First-principles data

Compound; Space group; System; Theory; Remark; Harmonic average of the effective mass of holes over crystal directions [m_e]
Cs2K3AuO2Te; P-4m2; in the unit cell of K3Rb2AuO2Te; r²SCAN; doubtful; 1.546
Ag2NaAsSe4; I-4; -; r2SCAN+D3(BJ); doubtful; 1.208